First-principles data

Q: What does DFT (r2SCAN) give for Ti2Cu2B3 in Cmcm?
A: The cell volume is 279.2 Å³ and the number of atoms in the cell is 28.